Simulation summary

Q: What does r²SCAN+rVV10 give for SrSbBr (C2/m, monoclinic) (temperature: 300)?
A: The share of the heat-carrying phonons' scattering that is by four-phonon collisions at 300 K by the Boltzmann equation in r2SCAN is 15.9 % and the free path beyond which half of the heat is carried at 300 K by the Boltzmann equation in r2SCAN is 8.6 nm.

Task: estimate the DFT-r2SCAN result for NaTlAl2(CN2)4 (P21212, orthorhombic) (temperature: 300).
Answer: share of the heat-carrying phonons' scattering that is by four-phonon collisions at 300 K by the Boltzmann equation in r2SCAN 17.6 % and free path beyond which half of the heat is carried at 300 K by the Boltzmann equation in r2SCAN 4.8 nm